| Crystal | Symmetry | Method | Result |
|---|---|---|---|
| orthorhombic Al1 Cu1 S4 Zr1 | Imma, #74 | r2SCAN | elastic constant (C11) 154 GPa; elastic constant (C12) 45.2 GPa; elastic constant (C13) 74.9 GPa; elastic constant (C22) 165 GPa; elastic constant (C23) 64.6 GPa; elastic constant (C33) 120 GPa |
| orthorhombic Cu1 La2 Sn6 | Amm2, #38 | r2SCAN | elastic constant (C11) 96.4 GPa; elastic constant (C12) 42.3 GPa; elastic constant (C13) 35.5 GPa; elastic constant (C22) 115 GPa; elastic constant (C23) 33.5 GPa; elastic constant (C33) 129 GPa |
| tetragonal Ge1 Hf1 Nb1 | I4/mmm, #139 | r2SCAN | elastic constant (C11) 201 GPa; elastic constant (C12) 165 GPa; elastic constant (C13) 90.6 GPa; elastic constant (C33) 318 GPa; elastic constant (C44) 82.1 GPa; elastic constant (C66) 142 GPa |
| monoclinic Lu1 O7 P2 Rb1 | P2_1/c, #14 | r2SCAN | elastic constant (C46) -1.6 GPa |
| tetragonal In1 Ir4 Ti1 Zn2 | P4/mmm, #123 | r2SCAN | elastic constant (C11) 374 GPa; elastic constant (C12) 128 GPa; elastic constant (C13) 188 GPa; elastic constant (C33) 306 GPa; elastic constant (C44) 125 GPa; elastic constant (C66) 77.5 GPa |
| Zr3Pt4 | R-3 | r2SCAN | elastic constant (C11) 228 GPa; elastic constant (C12) 172 GPa; elastic constant (C13) 152 GPa; elastic constant (C33) 293 GPa; elastic constant (C44) 41.9 GPa; elastic constant (C14) 0.8 GPa |
| orthorhombic Al1 Hf4 N2 | Cmcm, #63 | r2SCAN | elastic constant (C44) 83.3 GPa; elastic constant (C55) 138 GPa; elastic constant (C66) 163 GPa |
| tetragonal Hf2 Pt9 Sc1 | P4/mmm, #123 | r2SCAN | elastic constant (C11) 346 GPa; elastic constant (C12) 186 GPa; elastic constant (C13) 187 GPa; elastic constant (C33) 344 GPa; elastic constant (C44) 136 GPa; elastic constant (C66) 135 GPa |
| B2 TmMg | - | r2SCAN | elastic constant (C11) 61.7 GPa; elastic constant (C12) 39.3 GPa; elastic constant (C44) 49.8 GPa |
| YVW2O8 | P2/c | r²SCAN+U | elastic constant (C46) 13.8 GPa |
| cubic Ag2 F7 Zn2 | Fd-3m, #227 | r2SCAN | elastic constant (C11) 136 GPa; elastic constant (C12) 82.7 GPa; elastic constant (C44) 23.5 GPa |
| tetragonal P1 V1 | I4_1md, #109 | r2SCAN | elastic constant (C11) 331 GPa; elastic constant (C12) 162 GPa; elastic constant (C13) 112 GPa; elastic constant (C33) 271 GPa; elastic constant (C44) 124 GPa; elastic constant (C66) 191 GPa |